DFT results

Q: What does r²SCAN give for Nb2Ru5Si (Pbam)?
A: The real part of the dielectric function at 633 nm is 19 and the optical dielectric constant (imaginary part, 633 nm) is 28.

Q: What does r²SCAN give for ZnCuNiLa (No. 160)?
A: The real part of the dielectric function at 633 nm is -6.4 and the optical dielectric constant (imaginary part, 633 nm) is 17.

Q: What does r²SCAN give for InDy3C (No. 221)?
A: The real part of the dielectric function at 633 nm is 11 and the optical dielectric constant (imaginary part, 633 nm) is 16.

Task: estimate the r²SCAN result for RuCr6Si (No. 200).
Answer: real part of the dielectric function at 633 nm 3.6 and optical dielectric constant (imaginary part, 633 nm) 35